DFT results

- LaPtBi [P63mc]: r²SCAN+rVV10 imaginary part of the interband dielectric function at 0.5 eV 13, imaginary part of the interband dielectric function at 0.75 eV 13, imaginary part of the interband dielectric function at 1 eV 18, imaginary part of the interband dielectric function at 1.25 eV 25, imaginary part of the interband dielectric function at 1.5 eV 26, imaginary part of the interband dielectric function at 2 eV 27
- orthorhombic CaYGa [Pnma]: r2SCAN meta-GGA imaginary part of the interband dielectric function at 0.5 eV 10, imaginary part of the interband dielectric function at 0.75 eV 19, imaginary part of the interband dielectric function at 1 eV 26, imaginary part of the interband dielectric function at 1.25 eV 35, imaginary part of the interband dielectric function at 1.5 eV 31, imaginary part of the interband dielectric function at 2 eV 19
- cubic MgRhCuAg [F-43m]: r2SCAN meta-GGA imaginary part of the interband dielectric function at 0.5 eV 34, imaginary part of the interband dielectric function at 0.75 eV 31, imaginary part of the interband dielectric function at 1 eV 30, imaginary part of the interband dielectric function at 1.25 eV 26, imaginary part of the interband dielectric function at 1.5 eV 25, imaginary part of the interband dielectric function at 2 eV 15
- tetragonal Sr2Cu4Ga3Al [P-4m2]: r2SCAN meta-GGA imaginary part of the interband dielectric function at 3 eV 5.4, imaginary part of the interband dielectric function at 5 eV 5.6
- HfAgIn [Pmmn]: r2SCAN meta-GGA imaginary part of the interband dielectric function at 3 eV 14, imaginary part of the interband dielectric function at 5 eV 7.1
- monoclinic Pd2Pt3Cu2 [C2/m]: r2SCAN meta-GGA imaginary part of the interband dielectric function at 0.5 eV 154, imaginary part of the interband dielectric function at 0.75 eV 83, imaginary part of the interband dielectric function at 1 eV 56, imaginary part of the interband dielectric function at 1.25 eV 40, imaginary part of the interband dielectric function at 1.5 eV 31, imaginary part of the interband dielectric function at 2 eV 21
- monoclinic Ag2Au8Zn [C2/m]: r2SCAN meta-GGA imaginary part of the interband dielectric function at 0.5 eV 92, imaginary part of the interband dielectric function at 0.75 eV 45, imaginary part of the interband dielectric function at 1 eV 17, imaginary part of the interband dielectric function at 1.25 eV 8.0, imaginary part of the interband dielectric function at 1.5 eV 4.4, imaginary part of the interband dielectric function at 2 eV 2.1
- ZrTe2 [R-3m]: r²SCAN+rVV10 imaginary part of the interband dielectric function at 0.5 eV 0.06, imaginary part of the interband dielectric function at 0.75 eV 1.3, imaginary part of the interband dielectric function at 1 eV 10, imaginary part of the interband dielectric function at 1.25 eV 29, imaginary part of the interband dielectric function at 1.5 eV 25, imaginary part of the interband dielectric function at 2 eV 5.6